- SbSc$_3$Se$_6$ (No. 11): PET-OMat-S+D3(BJ) (machine-learned potential) unit cell volume 461.3 Å³, number of formula units Z 2